With r2SCAN + SOC, we obtain for electrons in tetradymite Bi₂Te₂S (remark: The undoped crystal's own electrons and holes change the coefficient by 10 μV/K or more up to 10¹⁸ per cm³ at 300 K, up to 10¹⁹ at 600 K and up to 10¹⁹ at 900 K, and the second set's often at heavier doping and lower temperature too. Those values hang on the gap, and on giving electrons and holes the same relaxation time. r2SCAN usually makes a gap too narrow. HSE06 gives these bands a gap of 0.18 eV) a peak relaxation-time-normalized power factor at room temperature of 2.6 ×10¹⁰ W/(m K² s), a peak relaxation-time-normalized power factor at 600 K of 8.0 ×10¹⁰ W/(m K² s) and a peak relaxation-time-normalized power factor at 900 K of 21 ×10¹⁰ W/(m K² s).
With HSE, we obtain for Au on Si's site next to Te on Si's site in diamond cubic Si (space group Fd-3m) a total magnetic moment in charge state 0 of 1 Bohr magnetons and a total magnetic moment in charge state -1 of 0 Bohr magnetons.
With r²SCAN, we obtain for yttrium titanium germanide (YTiGe₃) (space group P6₃/mmc, #194) a Ge 4p PDOS per atom integrated over occupied states of 2.9 and a mean energy of the filled germanium 4p states measured from the Fermi level of -3.42 eV.
Calculations on Na₃LaMn₃O₃(AsO₄)₃ (space group P6₃/m, #176) with r2SCAN + SOC yield a μ_orb of Mn (spins ∥ a) of -0.012 Bohr magnetons.
Calculations on calcium manganese chromium oxide (Ca₂MnCrO₆) (space group P-1, #2) with r2SCAN+U yield a spin splitting between the valence band edges of 0.75 eV and a width of the fully spin-polarized energy window above the CBM of 0.63 eV.
Calculations on Sc₂HfCo intermetallic (space group Cmcm, #63) with r²SCAN yield a maximum sphere-projected spin moment of 0.52 Bohr magnetons.
Calculations on Y₆Ni₂Rh intermetallic (space group Immm, #71) with r²SCAN yield a colour parameter L* of 79, a CIELAB red-green coordinate a* of -1, a CIELAB b* (+ yellow, − blue) of 4 and a chroma (C*_ab) of 4.
Calculations on Ru (0001) bonded to ZnO (10−10) with r2SCAN+rVV10 (remark: this method failed a lab check: a work of adhesion's change between two substrates) yield an interfacial work of separation of 1.95 J/m^2, a work of adhesion W_ad (at most 2γ_metal) of 1.95 J/m^2 and a wetting angle of 114 °.
Calculations on the (110) surface of NbNi (space group P4/mmm) (9.6 Å film) with r²SCAN yield a ⟨d_NN⟩ of 2.618 Å, a film thickness (nucleus to nucleus) of 7.749 Å and a separation of the closest pair of atoms of 2.558 Å.
Calculations on SrAgGa₂ intermetallic (space group R-3m, #166) with r²SCAN yield a Sr-4d N(E_F) per eV per Sr atom of 0.47, an Ag-4d N(E_F) per eV per Ag atom of 0.074, a Ga-4s N(E_F) per eV per Ga atom of 0.045 and a Ga-4p N(E_F) per eV per Ga atom of 0.52.
With r2SCAN with HSE06 band edges, we obtain for the TiNi₃/6H-SiC (0001) interface (remark: this method failed its lab check) a barrier height Φ_Bn of 1.44 eV and a barrier height Φ_Bp of 1.47 eV.
Calculations on lanthanum titanium rhodium antimonide (La₂TiRh₄Sb₃) (space group P-4m2, #115) with r²SCAN (remark: metallic, and in good metals electrons carry most of the heat) yield a Pugh's ratio B/G of 3.21, a v_l of 4.50 km s⁻¹, a transverse sound velocity of 2.11 km s⁻¹, a mean sound velocity v_m of 2.38 km s⁻¹, a Debye temperature of 256 K and a minimum lattice thermal conductivity of 0.63 W/m-K.